Calculated properties

Calculations on In2MoO6 (I-42m) with r2SCAN meta-GGA yield a lattice constant a of 3.972 Å, a lattice constant c of 14.76 Å, a density of 6.013 g/cm³ and a mean distance to the nearest neighbour of 1.956 Å.

Calculations on Mo3S5Se (R3, #146) (on the lattice of Sn3S5Se) with HSE06 hybrid DFT yield a calculated smallest direct gap of 1.328 eV.

Calculations on Ir3Zr (P63/mmc, #194) with r2SCAN meta-GGA yield a unscreened plasma energy of free electrons of 5.36 eV, a least unscreened plasma energy over polarisations of 5.21 eV, a lowest plasmon of 13.36 eV, a sunlight absorbed by an opaque piece of 40 %, a daylight through a 10 nm film of 18 % and a width of hyperbolic range of 0.00 eV.

Calculations on a 2D form of Pt2HfS2Se4 (C2/m, #12) (1 layer) with HSE06+D3 yield a cleavage energy of 0.3 J/m².

Calculations on LiNaGeF6 (P312, #149) with RS-DDH yield a calculated band gap of 12.6 eV.

With r2SCAN meta-GGA, we obtain for M-terbium tantalate a rms displacement along one axis at 298 K (Tb) of 0.062 Å, a rms displacement along one axis at 298 K (Ta) of 0.057 Å and a rms displacement along one axis at 298 K (O) of 0.077 Å.

With r2SCAN shifted to the HSE06 gap, we obtain for BiTeO4 (Cc) an onset of direct absorption at 1 per μm of 4.01 eV, a calculated onset above band gap of 0.19 eV, an onset of direct absorption at 10 per μm of 4.27 eV, a direct absorption at 589 nm of 0.00 per μm and an efficiency of an ideal solar cell 0.5 μm thick by direct absorption of 0.0 %.

With r2SCAN+rVV10, we obtain for glassy HfO2-ZrO2-Nb2O5 (20.1 mol% ZrO2 and 5.8 mol% Nb2O5, balance HfO2) (remark: a learned potential made the glass) a density of 8.16 g/cm³.